Simulation summary

crystal	symmetry	system	measured	theory	remark	result
BaPdAgSb2	P4/nmm, tetragonal	-	-	r2SCAN+rVV10	-	ε2^inter(0.5 eV) 78; ε2^inter(0.75 eV) 44; ε2^inter(1 eV) 22; ε2^inter(1.25 eV) 10; ε2^inter(1.5 eV) 7.7; ε2^inter(2 eV) 5.7
IrSb	P63/mmc	-	-	PBEsol + SOC	-	TCR at 300 K 0.34 % per K; electrical resistivity at 77 K 6.2 μΩ-cm; 300 K resistivity of a 8 nm line along the most conductive of the three axes 37 μΩ-cm; current-weighted electron mean free path at 300 K 3.8 nm; Drude scattering time τ at 300 K 4.5 fs; κel at 300 K from the Wiedemann–Franz relation 26 W/m·K
C8H14MgN4O8	P21/c, monoclinic	-	-	r2SCAN+rVV10	-	effective mass of electrons at an angle of 11° to the crystallographic a axis 31 m₀; electron effective mass along the b axis 32 m₀
Ba2PdSn2	C2/m, monoclinic	-	-	r2SCAN	metallic, and in good metals electrons carry most of the heat	B/G 2.67; longitudinal wave velocity 2.97 km s⁻¹; transverse speed of sound 1.49 km s⁻¹; average sound velocity 1.67 km s⁻¹; θD 155 K; minimum lattice thermal conductivity 0.32 W/m·K
La4SnSb2Te	I-4m2, tetragonal	-	-	r2SCAN+rVV10	-	B0 56 GPa
Rb3YCl6	R-3, rhombohedral	-	-	r2SCAN	-	lowest Γ-point phonon frequency excluding acoustic modes (imaginary reported as negative) 48.74 cm^-1; mean high-frequency relative permittivity 2.352; long-wavelength index of refraction (isotropic average) 1.534; extraordinary minus ordinary refractive index 0.006
Cs3BAs2	C2/c, monoclinic	positive charge carriers (holes)	-	r2SCAN + SOC	-	peak τ-scaled power factor σS²/τ at 300 K 7.3 ×10¹⁰ W/(m K² s); peak τ-scaled power factor σS²/τ at 600 K 8.3 ×10¹⁰ W/(m K² s); peak τ-scaled power factor σS²/τ at 900 K 9.5 ×10¹⁰ W/(m K² s)
CePd2Ge2	I4/mmm, tetragonal	-	-	r2SCAN	-	dNN(Ge–Ge) 2.47 angstrom; Pd–Ge nearest-neighbor distance 2.52 angstrom; Ce–Ge nearest-neighbor distance 3.31 angstrom
BaSrBiTaO6	R3, rhombohedral	-	-	r2SCAN	-	mean high-frequency relative permittivity 4.988; long-wavelength index of refraction (isotropic average) 2.233; extraordinary minus ordinary refractive index -0.045
Cu2In2SiS6	Cc	(20-1) surface, ending in half a plane of S over S, from the bulk band edges	-	r2SCAN	-	surface electron affinity (EA) 4.99 eV
AlF3	P4/mbm	-	AlF3 (R-3c): refractive index = 1.376	r2SCAN shifted to the HSE06 gap	-	static index of refraction (electronic only) 1.34; high-frequency dielectric constant 1.79; refractive index at 589 nm 1.34; long-wavelength Δn 0.000; optical anisotropy Δn (589 nm) 0.000; reciprocal dispersive power 150
Sr2PdPtZn	Imm2, orthorhombic	-	-	r2SCAN	-	Sr-4d N(EF) per eV per Sr atom 0.47; Pd-4d N(EF) per eV per Pd atom 0.13; Pt-5d N(EF) per eV per Pt atom 0.16; Zn-3d N(EF) per eV per Zn atom 0.009
Hf2FeIr3	Cmmm, orthorhombic	-	-	LDA	-	magnetization M 0.30 Bohr magnetons per atom
C10H12CuN6S2	P21/c, monoclinic	-	-	r2SCAN+rVV10	-	effective electron mass m*e (∥ [10−1]) 8.0 m₀
CrRhO4	Cmmm	-	-	r2SCAN+U	-	modulus of rigidity 107 GPa; Young's modulus E 281 GPa; Poisson's ratio σ 0.31; mass per unit volume 6.08 g/cm3; modulus of hydrostatic compression 242 GPa; Ranganathan–Ostoja-Starzewski anisotropy index 3.1
CrAu5	Amm2, orthorhombic	-	-	r2SCAN	-	average atomic basin volume of chromium from Bader analysis 11.8 Å^3; average atomic basin volume of gold from Bader analysis 18.3 Å^3
NaCaPaS4	Imma, orthorhombic	-	-	r2SCAN+rVV10	-	electron DOS mass mde 10 m₀; NC (300 K) 8.1e+20 per cm³; energy separation between the two lowest conduction bands 0.02 eV; effective mass of holes 1.6 m₀; hole density-of-states effective mass 1.7 m₀; VB effective density of states at 300 K 5.7e+19 per cm³
carbon substituting for phosphorus at the Au(001)/InP(001) interface	-	1.43 × 10¹⁴ atoms per square centimeter	-	r2SCAN	the reference site may not be converged; a lone dopant may differ; an idealized interface; this method failed its lab check on Si and Ge	interfacial segregation energy relative to bulk InP -0.61 eV
HgZn3SeTe3	R3m, rhombohedral	pressure: 1 GPa	-	HSE06	-	average volume per atom 28.4 Å3/atom
In3GaAs4	P3m1, trigonal	-	-	r2SCAN	-	average volume per atom 27.1 Å3/atom
Ca2Au3Si	Cm, monoclinic	-	-	r2SCAN	-	Ca-3d N(EF) per eV per Ca atom 0.31; Au-5d N(EF) per eV per Au atom 0.075; Si-3p N(EF) per eV per Si atom 0.64
AlGeSe3	P-31m, trigonal	-	-	r2SCAN+rVV10	-	average volume per atom 23.5 Å3/atom
CsBaTaSe4	P21/m, monoclinic	-	-	r2SCAN+rVV10	-	mean Bader charge on cesium atoms 0.82 e; mean Bader charge on barium atoms 1.47 e; mean Bader charge on tantalum atoms 1.79 e; mean Bader charge on selenium atoms -1.02 e
B4P2AsSb	Amm2, orthorhombic	-	-	mBJ	-	mh* (harmonic average over directions) 0.285 m₀
WAlGe	P3212, trigonal	-	-	r2SCAN	-	W 5d orbital occupancy per atom 5.3; barycentre of the filled part of the W 5d band referenced to the Fermi energy -2.63 eV; Al 3p orbital occupancy per atom 2.1; barycentre of the filled part of the Al 3p band referenced to the Fermi energy -4.64 eV; Ge 4s orbital occupancy per atom 1.2; barycentre of the filled part of the Ge 4s band referenced to the Fermi energy -9.28 eV
Sr4InO5	I4, tetragonal	-	-	r2SCAN	-	plasma frequency 1.80 eV; rms electron group velocity at EF 3.94 ×10⁵ m/s; electrical resistivity times electron MFP 60.5 ×10⁻¹⁶ Ω m²; lowest plasma frequency ωp 0.62 eV; maximum plasma frequency 3.00 eV; product of resistivity and electron mean free path along the most favourable axis 21.7 ×10⁻¹⁶ Ω m²
WAl3	C2/m, monoclinic	-	-	r2SCAN	-	average atomic basin volume of tungsten from Bader analysis 32.6 Å^3; average atomic basin volume of aluminum from Bader analysis 9.1 Å^3
NiPt2Au	R-3m, rhombohedral	-	-	r2SCAN + SOC	-	magnetic anisotropy constant K 3.25 MJ/m³; MCA energy 1.2 meV per magnetic atom; anisotropy field 26 T; κ (magnetic hardness) 6.36; theoretical limit of the magnetic energy product (BH)_max 20 kJ/m³; spin magnetization μ₀M 0.32 T
tausonite (strontium titanate)	-	strontium-site molybdenum (Mo_Sr)	-	DD-RSH-CAM	The perfect crystal gains by a distortion that a defect or a carrier set off in another calculation, so it is probably unstable at 0 K, and these numbers are for the undistorted form	ε(+3/+2) − Ev 2.04 eV; Ec − ε(+3/+2) 2.22 eV
monoclinic gallium(III) selenide	-	-	Ga2Se3 (phase not stated): formation enthalpy = -406 kJ/mol	r2SCAN+D3(BJ)-ATM	-	E_form -0.70 eV per atom
InP(001) contacted by Au(001), with hydrogen in an interstitial site at the interface	-	1.43 × 10¹⁴ atoms per square centimeter	-	HSE06	an idealized interface; the same calculation in r2SCAN failed its lab check on Si and Ge	Schottky barrier height for electrons 0.40 eV; hole barrier height 0.95 eV
Y3Mg2Ir2PtZn	Amm2, orthorhombic	-	-	r2SCAN	-	plasma frequency 3.17 eV; rms electron group velocity at EF 3.49 ×10⁵ m/s; electrical resistivity times electron MFP 19.1 ×10⁻¹⁶ Ω m²; lowest plasma frequency ωp 2.82 eV; maximum plasma frequency 3.76 eV; product of resistivity and electron mean free path along the most favourable axis 13.4 ×10⁻¹⁶ Ω m²